Simulation summary

formula; symmetry; case; method; remark; result
Pt3Ge; I4/mcm; electrons; HSE06+SOC; -; "(PF/τ)_max (300 K) 7.5 ×10¹⁰ W/(m K² s); (PF/τ)_max (600 K) 15 ×10¹⁰ W/(m K² s); (PF/τ)_max (900 K) 20 ×10¹⁰ W/(m K² s)"
C6H10N3O6PZn; P-1; holes; r²SCAN+SOC; The holes are so heavy that they may hop rather than move in bands, which the calculation assumes; (PF/τ)_max (300 K) 2.3 ×10¹⁰ W/(m K² s)
cubic double perovskite MgSr2TeO6; -; holes; r²SCAN+SOC; -; "(PF/τ)_max (300 K) 31 ×10¹⁰ W/(m K² s); (PF/τ)_max (600 K) 60 ×10¹⁰ W/(m K² s); (PF/τ)_max (900 K) 75 ×10¹⁰ W/(m K² s)"
stannite ZnCu2SiTe4; -; electrons; r²SCAN+SOC; The undoped crystal's own electrons and holes change the coefficient by 10 μV/K or more up to 10¹⁸ per cm³ at 600 K and up to 10¹⁹ at 900 K, and the second set's often at heavier doping and lower temperature too. Those values hang on the gap, and on giving electrons and holes the same relaxation time. r2SCAN usually makes a gap too narrow. HSE06 gives these bands a gap of 0.84 eV; "(PF/τ)_max (300 K) 4.3 ×10¹⁰ W/(m K² s); (PF/τ)_max (600 K) 16 ×10¹⁰ W/(m K² s); (PF/τ)_max (900 K) 29 ×10¹⁰ W/(m K² s)"
AlGaS3; Cc; holes; HSE06+SOC; -; "(PF/τ)_max (300 K) 13 ×10¹⁰ W/(m K² s); (PF/τ)_max (600 K) 26 ×10¹⁰ W/(m K² s); (PF/τ)_max (900 K) 33 ×10¹⁰ W/(m K² s)"
LiMnO4·3H2O; P63mc; holes; r²SCAN+SOC; The holes are so heavy that they may hop rather than move in bands, which the calculation assumes; "(PF/τ)_max (300 K) 14 ×10¹⁰ W/(m K² s); (PF/τ)_max (600 K) 17 ×10¹⁰ W/(m K² s); (PF/τ)_max (900 K) 16 ×10¹⁰ W/(m K² s)"
AuK3O; Pm-3m; electrons; r²SCAN+SOC; The undoped crystal's own electrons and holes change the coefficient by 10 μV/K or more up to 10¹⁸ per cm³ at 600 K and up to 10¹⁹ at 900 K, and the second set's often at heavier doping and lower temperature too. Those values hang on the gap, and on giving electrons and holes the same relaxation time. r2SCAN usually makes a gap too narrow. HSE06 gives these bands a gap of 1.39 eV; "(PF/τ)_max (300 K) 8.5 ×10¹⁰ W/(m K² s); (PF/τ)_max (600 K) 24 ×10¹⁰ W/(m K² s); (PF/τ)_max (900 K) 44 ×10¹⁰ W/(m K² s)"
MgZnSn2As4; I-4; electrons; r²SCAN+SOC; The undoped crystal's own electrons and holes change the coefficient by 10 μV/K or more up to 10¹⁸ per cm³ at 900 K, and the second set's often at heavier doping and lower temperature too. Those values hang on the gap, and on giving electrons and holes the same relaxation time. r2SCAN usually makes a gap too narrow. HSE06 gives these bands a gap of 0.93 eV; "(PF/τ)_max (300 K) 3.7 ×10¹⁰ W/(m K² s); (PF/τ)_max (600 K) 13 ×10¹⁰ W/(m K² s); (PF/τ)_max (900 K) 27 ×10¹⁰ W/(m K² s)"
SrBi2Ta2O9; I4/mmm; electrons; HSE06+SOC; -; "(PF/τ)_max (300 K) 7.0 ×10¹⁰ W/(m K² s); (PF/τ)_max (600 K) 16 ×10¹⁰ W/(m K² s); (PF/τ)_max (900 K) 25 ×10¹⁰ W/(m K² s)"
PbCaBa; Pnma; electrons; HSE06+SOC; -; "max. power factor/τ (Seebeck magnitude ≥ 100 μV/K, T = 300 K) 3.4 ×10¹⁰ W/(m K² s); max. power factor/τ (Seebeck magnitude ≥ 100 μV/K, T = 600 K) 9.5 ×10¹⁰ W/(m K² s)"
CaB6; Pm-3m; holes; r²SCAN+SOC; The undoped crystal's own electrons and holes change the coefficient by 10 μV/K or more up to 10²⁰ per cm³ at 300 K, up to 10²⁰ at 600 K and up to 10²⁰ at 900 K, and the second set's often at heavier doping and lower temperature too. Those values hang on the overlap, and on giving electrons and holes the same relaxation time. r2SCAN can close a real gap. HSE06 gives these bands a gap of 0.37 eV; "max. power factor/τ (Seebeck magnitude ≥ 100 μV/K, T = 600 K) 34 ×10¹⁰ W/(m K² s); max. power factor/τ (Seebeck magnitude ≥ 100 μV/K, T = 900 K) 64 ×10¹⁰ W/(m K² s)"
Ti3PdSr4O12; P-1; holes; r²SCAN+SOC; The undoped crystal's own electrons and holes change the coefficient by 10 μV/K or more up to 10¹⁹ per cm³ at 900 K, and the second set's often at heavier doping and lower temperature too. Those values hang on the gap, and on giving electrons and holes the same relaxation time. r2SCAN usually makes a gap too narrow; "(PF/τ)_max (300 K) 19 ×10¹⁰ W/(m K² s); (PF/τ)_max (600 K) 36 ×10¹⁰ W/(m K² s); (PF/τ)_max (900 K) 44 ×10¹⁰ W/(m K² s)"